Simulation summary

With r2SCAN+U shifted to the HSE06 gap, we obtain for Li₂MnO₄Sn [I4̄m2] a refractive index at long wavelengths of 1.92, an electronic permittivity of 3.67, a refractive index at 589 nm of 1.98, a birefringence at long wavelengths of 0.018, a birefringence at 589 nm of 0.038 and an onset of direct absorption at 1 per μm of 2.54 eV. Calculations on AgBr₅KPu [C2/c] with r2SCAN+rVV10 shifted to the HSE06 gap yield a refractive index at long wavelengths of 1.77, an electronic permittivity of 3.15, a refractive index at 589 nm of 1.81, a birefringence at long wavelengths of 0.013, a birefringence at 589 nm of 0.012 and a Abbe number of 31. With r2SCAN shifted to the HSE06 gap, we obtain for CdLa₂O₆Pt [P2₁/c] a refractive index at long wavelengths of 2.25, an electronic permittivity of 5.05, a refractive index at 589 nm of 2.32, a birefringence at long wavelengths of 0.048, a birefringence at 589 nm of 0.054 and a Abbe number of 22. With r2SCAN shifted to the HSE06 gap, we obtain for Bi₂MoO₆ [Pbca] a refractive index at long wavelengths of 2.74, an electronic permittivity of 7.51, a refractive index at 589 nm of 3.13, a birefringence at long wavelengths of 0.035, a birefringence at 589 nm of 0.459 and an onset of direct absorption at 1 per μm of 1.53 eV. Calculations on Pb₂Te₃Tl₂ [C2/m] with r2SCAN shifted to the HSE06 gap+SOC yield a refractive index at long wavelengths of 4.52, an electronic permittivity of 20.4, a refractive index at 589 nm of 4.67, a birefringence at long wavelengths of 0.656, a birefringence at 589 nm of 0.910 and an onset of direct absorption at 1 per μm of 0.82 eV. Calculations on GaPO4·H2O [C2/c] with r2SCAN shifted to the HSE06 gap yield a refractive index at long wavelengths of 1.65, an electronic permittivity of 2.71, a refractive index at 589 nm of 1.66, a birefringence at long wavelengths of 0.072, a birefringence at 589 nm of 0.073 and a Abbe number of 80. With r2SCAN+U shifted to the HSE06 gap, we obtain for Mn₂O₃ [R3̄] a refractive index at long wavelengths of 2.60, an electronic permittivity of 6.75, a refractive index at 589 nm of 3.01, a birefringence at long wavelengths of 0.026, a birefringence at 589 nm of 0.013 and an onset of direct absorption at 1 per μm of 2.34 eV. When Mn2O3 (Ia-3) is measured, the refractive index is 2.33 (at 589 nm, only one index listed). Calculations on HgKLiSe₂ [C2/m] with r2SCAN+rVV10 shifted to the HSE06 gap yield a refractive index at long wavelengths of 2.39, an electronic permittivity of 5.73, a refractive index at 589 nm of 2.73, a birefringence at long wavelengths of 0.341, a birefringence at 589 nm of 0.538 and an onset of direct absorption at 1 per μm of 1.65 eV. With r2SCAN+U shifted to the HSE06 gap, we obtain for AgF₆NiY [P3̄1c] a refractive index at long wavelengths of 1.52, an electronic permittivity of 2.31, a refractive index at 589 nm of 1.53, a birefringence at long wavelengths of 0.032, a birefringence at 589 nm of 0.033 and a Abbe number of 68. Calculations on C₁₀H₁₁AuIN₃ [P1̄] with r2SCAN+rVV10 shifted to the HSE06 gap yield a refractive index at long wavelengths of 1.90, an electronic permittivity of 3.62, a refractive index at 589 nm of 1.97, a birefringence at long wavelengths of 0.135, a birefringence at 589 nm of 0.143 and a Abbe number of 15. Calculations on FeK₃O₈V₂ [P3̄m1] with r2SCAN+U shifted to the HSE06 gap yield a refractive index at long wavelengths of 1.95, an electronic permittivity of 3.82, a refractive index at 589 nm of 2.03, a birefringence at long wavelengths of 0.051, a birefringence at 589 nm of 0.048 and a Abbe number of 17. With r2SCAN+rVV10 shifted to the HSE06 gap, we obtain for HTe₂U [R3m] a refractive index at long wavelengths of 4.16, an electronic permittivity of 17.3, a refractive index at 589 nm of 3.73, a birefringence at long wavelengths of 0.988, a birefringence at 589 nm of 0.696 and an onset of direct absorption at 1 per μm of 0.87 eV.